PBEsol+DMFT gives Ta2RhPt (Cmmm) a γ_el of 6.672 mJ/(mol K²). PBEsol+DMFT gives a (111)-oriented slab of K2VBr6 (thickness ≈ 12 Å, indices referred to the ordered cell, Ag substituted for the outermost K) a γ_el of 112.86 mJ/(mol K²). PBEsol+DMFT predicts that Mo2WH3 (Cmcm) has a γ_el of 6.264 mJ/(mol K²). PBEsol+DMFT predicts that FePdS2 (P-6m2) has a γ_el of 12.412 mJ/(mol K²). PBEsol+DMFT predicts that Ni5Au3 (Cmmm) has a γ_el of 118.80 mJ/(mol K²). PBEsol+DMFT predicts that CoNiAu2Cu2In2 (P-4m2) (superlattice, 1/1 stacking) (remark: not the ground state) has a γ_el of 19.944 mJ/(mol K²). PBEsol+DMFT gives Ti2S (P63/mmc) a γ_el of 5.547 mJ/(mol K²). As measured, unstrained CoB (Pnma) has a Sommerfeld coefficient of 0.66 mJ/(mol K²). PBEsol+DMFT gives CoB (Pnma) (ε_biax = +3% in the (010) plane) a γ_el of 1.422 mJ/(mol K²).